Formula, Space group, Functional, Volume per atom [A^3/atom]
Cd2TcBr8, "C2/m, no. 12", r²SCAN+rVV10, 30